NbAlO4 [P21212, No. 18] by PET-OMAD-S (machine-learned potential) => Voigt–Reuss–Hill shear modulus 100.5 GPa, VRH-averaged elastic modulus E 259.1 GPa, Poisson's ratio (Voigt–Reuss–Hill average) 0.289, longitudinal sound speed in the polycrystalline material 8.229 km s⁻¹, transverse sound velocity v_t of the polycrystalline aggregate 4.479 km s⁻¹, Θ_D (elastic) 686.8 K
OsFrF6 [R-3m, No. 166] by HSE03 => Voigt–Reuss–Hill shear modulus 4.91 GPa, VRH-averaged elastic modulus E 12.85 GPa, elastic constant C11 21.21 GPa, elastic constant C12 8.77 GPa, elastic constant C13 5.14 GPa, elastic constant C33 20.34 GPa
CuBS2 [I-42d] by PET-OMAD-S (machine-learned potential) => Voigt–Reuss–Hill shear modulus 63.28 GPa, VRH-averaged elastic modulus E 161.8 GPa, elastic constant C11 183.7 GPa, elastic constant C12 94.92 GPa, elastic constant C13 92.88 GPa, elastic constant C33 168.3 GPa
RbCO3 [R-3c] by HSE06 hybrid DFT => Voigt–Reuss–Hill shear modulus 4.39 GPa, VRH-averaged elastic modulus E 11.91 GPa, elastic constant C11 24.42 GPa, elastic constant C12 10.95 GPa, elastic constant C13 11.64 GPa, elastic constant C33 14.07 GPa